Computed values

Task: estimate the DFT (r2SCAN) result for CaGeF6 (P312).
Answer: magnitude of e²qQ/h at the Ge site 3.23 MHz, frequency of the uppermost Ge NQR line 0.538 MHz, Vzz(F) 14.0 ×10²¹ V/m² and F-site field-gradient asymmetry parameter 0.10

Q: What does DFT (r2SCAN) give for NaMgBr2Cl (Cmcm)?
A: The c-axis hole effective mass is 1.3 m0, the hole mass along the b-axis is 1.7 m0 and the m*h,a is 4.2 m0.

Task: estimate the r2SCAN+rVV10 result for substitutional Ti on the Hf site in Hf2NbPd9 (P4/mmm) (1-in-4 replacement).
Answer: DOS within ~0.4 eV of EF 0.544 states/eV per atom, spin polarisation of the electronic states near the Fermi level 47.77 %, total spin magnetic moment of the cell 2.547 μB and largest single-site spin moment (m_max) 0.820 μB

Task: estimate the SOGGA result for ordered Sr0.5Ca0.5F (R-3m) (remark: doubtful: it includes the strain energy of another functional's geometry).
Answer: E_form -2.8 eV per atom

Q: What does r2SCAN+rVV10 give for a random alloy of In0.375Ga0.625Se (P-6m2)?
A: The average first-neighbour In–In interatomic distance is 2.75 Å, the average In–Ga bond length is 2.60 Å, the average In–Se bond length is 2.63 Å, the average first-neighbour Ga–Ga interatomic distance is 2.46 Å and the average Ga–Se bond length is 2.47 Å.

Task: estimate the hybrid DFT (HSE06) result for WO3 (Pbcm).
Answer: ε_inf 4.75, real part of the refractive index 2.18, linear birefringence 0.263, below-gap reflectance 0.138 and electronic part of the polarisability (αel) 7.40 Å³ per formula unit
In experiments on WO3 (P21/c), the electronic permittivity is 5 (300 K), the refractive index is 2.5 (single crystal, 298 K, mean of principal indices, modified Chaulnes method) and the size of the birefringence is 0.42 (single crystal, 298 K, maximum birefringence, modified Chaulnes method).

Q: What does r2SCAN+rVV10 give for C12H9ClMnN8 (P-1)?
A: The elastic constant C45 is 2.0 GPa, the elastic constant C46 is 3.0 GPa and the elastic constant C56 is 0.8 GPa.

Task: estimate the DFT (r2SCAN) result for Eu (Cmme).
Answer: width of the hyperbolic region 0.00 eV and mean interband ε″ (800–2500 nm) 27

Task: estimate the DFT (r2SCAN) result for Y5Te (Cm).
Answer: Vzz(Te) -11.2 ×10²¹ V/m² and Te-site field-gradient asymmetry parameter 0.87

Task: estimate the PET-MAD-S 1.6 (machine-learned potential) result for ordered Hf0.25Ti0.75O2 (Immm) (uniaxially strained by +1.6% along [100]).
Answer: volume 11 Å^3/atom

Task: estimate the r2SCAN+SOC result for electrons in CaSeO4·2H2O (C2/c).
Answer: maximum S²σ/τ at 300 K 3.2 ×10¹⁰ W/(m K² s), maximum S²σ/τ at 600 K 8.7 ×10¹⁰ W/(m K² s) and maximum S²σ/τ at 900 K 15 ×10¹⁰ W/(m K² s)

Q: What does DFT (r2SCAN) give for Fe3Cu5 (C2/m)?
A: The E_form is 0.0 eV per atom.

Q: What does DFT-PBEsol give for CuAl2SbSe2 (I-4m2)?
A: The volume is 24 Å^3/atom.

Task: estimate the DFT (r2SCAN) result for HfTi4In (Cmmm).
Answer: Hf 5d partial density of states at the Fermi level per eV per Hf atom 1.17, Ti 3d partial density of states at the Fermi level per eV per Ti atom 0.95, In 5s partial density of states at the Fermi level per eV per In atom 0.006 and In 5p partial density of states at the Fermi level per eV per In atom 0.13

Q: What does r2SCAN+rVV10 give for HfSe2S (P21/m)?
A: The magnitude of e²qQ/h at the S site is 3.00 MHz and the frequency of the uppermost S NQR line is 1.71 MHz.

Q: What does DFT (r2SCAN) give for Ba3YRhO6 (R-3c) (temp. 300 K)?
A: The single-grain lattice thermal conductivity κl (a axis, 100 nm grain) is 3.0 W/(m·K), the κL along b in a single 100 nm grain is 3.0 W/(m·K) and the phonon thermal conductivity in the c direction inside one 100 nm grain is 6.4 W/(m·K).